r2SCAN predicts that LaSc3As4S4 (Pm, No. 6) has an enthalpy of formation of -1.53 eV atom⁻¹. r2SCAN predicts that LaMnAl (Imma) (remark: doubtful: it includes the strain energy of another functional's geometry) has an enthalpy of formation of -0.28 eV atom⁻¹. r2SCAN+U predicts that the sodium copper manganese fluoride Na2CuMnF8 (Cmmm, No. 65) has an enthalpy of formation of -2.57 eV atom⁻¹. r2SCAN gives La2HfO5 (Cmc21) an enthalpy of formation of -3.70 eV atom⁻¹.